Calculations on a (110)-oriented CuMnFeS4 surface (space group P4_122) (terminated by half a plane of Cu, with Mn2Fe2S8 beneath) with r2SCAN yield a tensile surface stress averaged over directions of 1.3 N/m. With r2SCAN+rVV10, we obtain for a (210)-oriented ordered Ga0.25Al0.75Sb surface (space group P-43m) (terminated by half a plane of GaAl, with 2 Sb beneath) a tensile surface stress averaged over directions of 1.3 N/m. With r2SCAN, we obtain for the (110) surface of Fe3Co (space group Cmcm) (ending in FeCo over 2 Fe) a tensile surface stress averaged over directions of 2.0 N/m. Calculations on the (001) surface of Sr3Fe2O5Cl2 (space group I4/mmm) (ending in Cl over Sr) with r2SCAN+U yield a tensile surface stress averaged over directions of 0.7 N/m. Calculations on a (001)-oriented ZrTaO4 surface (space group P2_1/c) (O-terminated, with O and ZrTa beneath) with r2SCAN yield a tensile surface stress averaged over directions of 1.3 N/m. With r2SCAN, we obtain for a (0001)-oriented apatite-type Sr10(PO4)6S surface (Sr-terminated, with 3 O beneath) a tensile surface stress averaged over directions of 0.4 N/m. Calculations on a (0001)-oriented Zr5AlSn3 surface (space group P6_3/mcm) (terminated by half a plane of Zr2Al, with Zr3Sn3 beneath) with r2SCAN yield a tensile surface stress averaged over directions of 1.5 N/m. Calculations on the (11-2) surface of La6P2Se3S (space group C2/m) (ending in La6P2Se3S over La6P2Se3S) with r2SCAN+rVV10 yield a tensile surface stress averaged over directions of 1.1 N/m. Calculations on the (100) surface of Ho3Ag4Sn4 (space group Immm) (ending in Ho3Ag4Sn4 over Ho3Ag4Sn4) with r2SCAN yield a tensile surface stress averaged over directions of 1.2 N/m. Calculations on a (110)-oriented YPd2In surface (space group Fm-3m) (YPd2In-terminated, with YPd2In beneath) with r2SCAN yield a tensile surface stress averaged over directions of 2.0 N/m. With r2SCAN, we obtain for the (021) surface of TiNbSn (space group Cmcm) (ending in Sn over Nb) a tensile surface stress averaged over directions of 1.4 N/m. With r2SCAN, we obtain for a (100)-oriented La3MoN5 surface (space group I4/mcm) (La-terminated, with 2 N beneath) a tensile surface stress averaged over directions of 1.2 N/m.